Calculated properties

1. FeCr<sub>3</sub>S<sub>8</sub> in #148: GGA-PBEsol unit cell volume (hexagonal axes, Z = 3) 510.6 Å³
2. BiTaSe4 in P-6m2: PBE+D3(BJ) unit cell volume 144.6 Å³, number of formula units Z 1, volume per atom 24.09 Å³
3. B2 CsAu: r2SCAN+D3 unit cell volume (Z = 1) 75.02 Å³
4. Co<sub>2</sub>Pt<sub>3</sub>Ni<sub>2</sub> in #160: MACE-MPA-0 (machine-learned potential) unit cell volume (hexagonal axes) 281.8 Å³, number of atoms in the cell 21, volume per atom 13.42 Å³
5. Rh<sub>4</sub>NiPt<sub>3</sub>Ge<sub>4</sub> in #215: optB86b-vdW unit cell volume 189.5 Å³, number of formula units Z 1
6. NaCu<sub>3</sub>O<sub>2</sub> in #164: r²SCAN unit cell volume (Z = 1) 91.49 Å³
7. L12 La<sub>3</sub>In: r2SCAN+rVV10 unit cell volume 128.0 Å³, number of formula units Z 1
8. Nb<sub>2</sub>V<sub>2</sub>Si<sub>3</sub> in #12: MACE-MPA-0 (machine-learned potential) unit cell volume 201.1 Å³, number of atoms in the cell 14
9. antiperovskite Ni<sub>2</sub>Fe<sub>2</sub>N in #123: GGA-PBEsol unit cell volume 50.74 Å³, number of atoms in the cell 5, volume per atom 10.15 Å³
10. Cs2LiInCl6 in Fm-3m: WC unit cell volume 1089 Å³, number of formula units Z 4
11. SrLa<sub>2</sub>Ni<sub>3</sub>Ag<sub>3</sub> in #189: r²SCAN unit cell volume (Z = 1) 201.5 Å³, volume per atom 22.39 Å³
12. spinel MgGa2O4 in Fd-3m: SevenNet-l3i5 (machine-learned potential) unit cell volume 604.5 Å³, number of atoms in the cell 56
13. LiMg<sub>2</sub>Ag in #225: GGA-PBE unit cell volume 298.7 Å³, number of formula units Z 4, volume per atom 18.67 Å³
14. HfZr<sub>3</sub>O<sub>8</sub> in #15: GGA-PBE unit cell volume 547.6 Å³, number of formula units Z 4
15. LaPd<sub>4</sub>In<sub>2</sub> in #139: r2SCAN+SOC unit cell volume (14 atoms) 269.7 Å³
16. GaB<sub>5</sub>P<sub>6</sub> in #157: PBEsol+D3 unit cell volume (Z = 1) 152.4 Å³, volume per atom 12.70 Å³
17. Ba<sub>3</sub>Sc<sub>2</sub>IrO<sub>9</sub> in #164: r²SCAN unit cell volume (30 atoms) 434.1 Å³, volume per atom 14.47 Å³
18. CuAu-type InGaP<sub>2</sub>: SevenNet-l3i5+D3(BJ) (machine-learned potential) unit cell volume 90.78 Å³, number of formula units Z 1
19. MgFeAlO<sub>4</sub> in #74: PET-OMat-S (machine-learned potential) (remark: not the ground state) unit cell volume 286.3 Å³, number of atoms in the cell 28
20. La<sub>3</sub>Pd in #63: PET-OMat-S (machine-learned potential) unit cell volume 506.4 Å³, number of formula units Z 4
21. ordered Ni<sub>2</sub>Ge<sub>0.5</sub>Si<sub>0.5</sub> in #123: MACE-MPA-0 (machine-learned potential) unit cell volume 78.91 Å³, number of atoms in the cell 6
22. Pb<sub>2</sub>Sn<sub>2</sub>HgTe<sub>5</sub> in #1: GGA-PBEsol unit cell volume (Z = 1) 311.5 Å³
23. Sr<sub>2</sub>WO<sub>4</sub>S in #127: r²SCAN unit cell volume 259.8 Å³, number of formula units Z 2
24. ordered In<sub>0.25</sub>Ga<sub>0.25</sub>Al<sub>0.5</sub>As<sub>0.5</sub>Sb<sub>0.5</sub> in #3: HSE unit cell volume (8 atoms) 218.3 Å³, volume per atom 27.29 Å³